Simulation summary

## V5Ru6Si (P2/m)
DFT (r2SCAN) results
ΔE$_{f}$: -0.44 eV per atom

## baddeleyite-type HfO$_{2}$, N$_{O}$-N$_{O}$ complex
DFT (r2SCAN) results
complex binding energy (> 0 is attractive) for (N$_{O}$–N$_{O}$) (q = +4) from N$_{O}$ (q = +2) + N$_{O}$ (q = +2): 3.43 eV
complex binding energy (> 0 is attractive) for (N$_{O}$–N$_{O}$) (q = +3) from N$_{O}$ (q = +1) + N$_{O}$ (q = +2): 3.88 eV
complex binding energy (> 0 is attractive) for (N$_{O}$–N$_{O}$) (q = +2) from N$_{O}$ (q = 0) + N$_{O}$ (q = +2): 3.33 eV
complex binding energy (> 0 is attractive) for (N$_{O}$–N$_{O}$) (q = +1) from N$_{O}$ (q = -1) + N$_{O}$ (q = +2): 2.43 eV
complex binding energy (> 0 is attractive) for (N$_{O}$–N$_{O}$) (q = -2) from N$_{O}$ (q = -1) + N$_{O}$ (q = -1): -0.23 eV

## delafossite CuScO$_{2}$ (#166), (11-20)-plane biaxial strain: +1.5%
hybrid DFT (HSE06) results
remark: doubtful
hole effective mass (harmonic mean over directions): 3.262 m₀

## Tl$_{4}$TeSe$_{2}$ (#63)
r2SCAN+rVV10 results
450 nm reflectance: 35 %
550 nm reflectance: 33 %
633 nm reflectance: 35 %
650 nm reflectance: 37 %